DFT results

Calculations on the lanthanum tantalum sulfide LaTaS4 (I4_1/amd, #141) with r2SCAN+rVV10 (remark: has imaginary modes) yield a frequency of the most unstable phonon mode of -45 cm^-1 and a maximum phonon frequency of 484 cm^-1.

With r2SCAN+U, we obtain for MgNi2O3(O2) (Cmcm) (remark: has imaginary modes) a frequency of the most unstable phonon mode of -313 cm^-1.

Calculations on Mg2VN3 (C2/c) with DFT (r2SCAN) (remark: has imaginary modes) yield a frequency of the most unstable phonon mode of -244 cm^-1, a maximum phonon frequency of 873 cm^-1 and a highest zone-centre LO frequency of 873 cm^-1.

With r2SCAN+U, we obtain for the strontium manganese zirconium oxide Sr3Mn2ZrO9 (P-3m1, #164) (remark: has imaginary modes) a frequency of the most unstable phonon mode of -57 cm^-1 and a maximum phonon frequency of 841 cm^-1.

Calculations on the bismuth titanium oxide Bi2TiO5 (Pnma, #62) with DFT (r2SCAN) (remark: has imaginary modes) yield a frequency of the most unstable phonon mode of -99 cm^-1, a maximum phonon frequency of 844 cm^-1 and a highest zone-centre LO frequency of 844 cm^-1.

With DFT (r2SCAN), we obtain for KCu3O2(AsO4)2 (C2/m, #12) (remark: has imaginary modes) a frequency of the most unstable phonon mode of -43 cm^-1.

Calculations on LaAgP2Se6 (P-31c, #163) with r2SCAN+rVV10 (remark: has imaginary modes) yield a frequency of the most unstable phonon mode of -29 cm^-1 and a maximum phonon frequency of 461 cm^-1.

Calculations on the calcium nickel oxide CaNi2O4 (I4_1/amd, #141) with r2SCAN+U (remark: has imaginary modes) yield a frequency of the most unstable phonon mode of -65 cm^-1 and a maximum phonon frequency of 675 cm^-1.

With DFT (r2SCAN), we obtain for K2AgF4 (Cmce) (remark: has imaginary modes) a frequency of the most unstable phonon mode of -413 cm^-1.

With r2SCAN+rVV10, we obtain for the cesium gallium chloride CsGaCl4 (Pnma, #62) (remark: has imaginary modes) a frequency of the most unstable phonon mode of -11 cm^-1, a maximum phonon frequency of 405 cm^-1 and a highest zone-centre LO frequency of 405 cm^-1.

Calculations on the strontium lanthanum tantalum oxide Sr2LaTa3O11 (Immm, #71) with DFT (r2SCAN) (remark: has imaginary modes) yield a frequency of the most unstable phonon mode of -104 cm^-1 and a maximum phonon frequency of 920 cm^-1.

Calculations on BaLaCuTe2S (Cmcm, #63) with r2SCAN+rVV10 (remark: has imaginary modes) yield a frequency of the most unstable phonon mode of -34 cm^-1 and a maximum phonon frequency of 286 cm^-1.

Calculations on the copper palladium zirconium fluoride CuPdZr2F11 (C2/m, #12) with DFT (r2SCAN) (remark: has imaginary modes) yield a frequency of the most unstable phonon mode of -35 cm^-1.